Calculations on Cs3ScI6 (cesium scandium iodide) in Fm-3m with r²SCAN+rVV10 yield a unit-cell volume (Z = 4) of 2078 Å³ and a volume per atom of 51.94 Å³. Calculations on Al1 As2 Ga3 Sb2 in C2 with hybrid DFT (HSE06) yield a unit-cell volume of 413.3 Å³, a number of formula units Z of 2 and a volume per atom of 25.83 Å³. Calculations on FrCsIn2S4 in C2 with PET-MAD-S 1.6 (machine-learned potential) yield a unit-cell volume of 569.8 Å³ and a number of formula units Z of 2. With DFT (LDA), we obtain for Fe in Fm-3m (remark: doubtful) a unit-cell volume (4 atoms) of 38.59 Å³ and a volume per atom of 9.648 Å³. Calculations on hexagonal zinc monosulfide with DFT-PBEsol yield a unit-cell volume of 77.07 Å³, a number of atoms in the cell of 4 and a volume per atom of 19.27 Å³. Calculations on ferric niobate in C2/m with r²SCAN+U yield a unit-cell volume of 307.4 Å³ and a number of atoms in the cell of 24. With DFT-PBEsol, we obtain for CsRbLi2Te2 (cesium rubidium lithium telluride) in P4mm a unit-cell volume (6 atoms) of 196.9 Å³. With optB88-vdW, we obtain for L12 FeCu3 in Pm-3m (remark: not the ground state) a unit-cell volume (Z = 1) of 48.26 Å³ and a volume per atom of 12.07 Å³.